{"compound": "TiBiO3", "space_group": "P63/mmc", "system": "lattice fixed to that of GdTiO3", "method": "PBEsol+DMFT", "Sommerfeld coefficient [mJ/(mol K²)]": 15.260}
{"compound": "Mo3Ta3Sb2", "space_group": "R32", "method": "PBEsol+DMFT", "Sommerfeld coefficient [mJ/(mol K²)]": 10.632}
{"compound": "Al5PdSr", "space_group": "P4/mmm", "method": "DFT (r2SCAN)", "convex hull distance ΔE_hull [meV atom⁻¹]": 173, "E_coh [eV atom⁻¹]": 3.70, "N(E_F) [per eV per atom]": 0.26, "band value of the electronic specific heat coefficient [mJ/(mol K²)]": 4.20, "D_calc [g/cm3]": 4.00}
{"compound": "TiGe", "space_group": "P213", "method": "PBEsol+DMFT", "Sommerfeld coefficient [mJ/(mol K²)]": 5.620}